First-principles data

Compound & Space group & Theory & Result \\
\hline
tetragonal Sb3S4 & P4/mmm & r2SCAN+rVV10 & unit cell volume 165.5 Å³; number of atoms in the cell 7; volume per atom 23.65 Å³ \\
rhombohedral ZnBeSeTe & R3m & MACE-MPA-0 (machine-learned potential) & volume of the unit cell (hexagonal axes, Z = 3) 279.1 Å³ \\